First-principles data

Compound & Symmetry & Theory & Result \\
\hline
Rb(ClO$_{4}$)Ne & F-43m & DFT-r2SCAN & cell volume 447.7 Å³; number of atoms in the cell 28 \\
niobium vanadium sulfide (NbV$_{3}$S$_{8}$) & Imm2 & r²SCAN+D3(BJ) & cell volume 428.7 Å³; number of atoms in the cell 24 \\
cadmium indium hafnium oxide (CdIn$_{2}$HfO$_{6}$) & P-6m2 & DFT-PBEsol & cell volume (Z = 1) 137.7 Å³ \\
intermetallic WCo & P6$_{3}$/mmc & EAM (force field) & cell volume 169.0 Å³; number of formula units Z 6 \\
ScCoPt2 & P4/mmm & DFT-PBEsol & cell volume (4 atoms) 58.06 Å³ \\
Cd3Cu4O7 & Imm2 & DFT-r2SCAN & cell volume (28 atoms) 326.0 Å³; volume per atom 11.64 Å³ \\
BeCoS2 & R3m & DFT-r2SCAN & cell volume (hexagonal axes, 12 atoms) 194.0 Å³; volume per atom 16.17 Å³ \\
copper gold gallium sulfide (Cu$_{2}$AuGaS$_{4}$) & I-42m & DFT-PBEsol & cell volume (Z = 2) 299.2 Å³ \\
intermetallic Co$_{2}$FeGa & Fm-3m & revTPSS & cell volume (16 atoms) 179.2 Å³ \\
CsICl$_{2}$ & R-3m & DFT (LDA) & cell volume (hexagonal axes) 373.9 Å³; number of atoms in the cell 12 \\
intermetallic WTaCuAl$_{5}$ & P4/mmm & SevenNet-l3i5 (machine-learned potential) & cell volume (8 atoms) 120.4 Å³ \\
PbGe2Si2 & R3m & SevenNet-l3i5 (machine-learned potential) & cell volume (hexagonal axes, 30 atoms) 785.6 Å³ \\
Zr$_{5}$Te$_{2}$Se$_{2}$ & C2/m & DFT-PBE & cell volume (Z = 2) 428.1 Å³; volume per atom 23.78 Å³ \\
Hf2Pd & I4/mmm & DFT-PBE & cell volume (6 atoms) 117.7 Å³; volume per atom 19.62 Å³ \\
barium strontium zirconium oxide (BaSrZr$_{2}$O$_{6}$) & Fm-3m & SevenNet-0 (machine-learned potential) & cell volume (40 atoms) 604.2 Å³ \\
Na2PrErTe4 & P2/m & r²SCAN+rVV10 & cell volume (Z = 1) 255.4 Å³ \\